1. ordered Hf0.125Zr0.875N (Fm-3m, cubic): DFT-r2SCAN net spin moment 0.00 Bohr magnetons per atom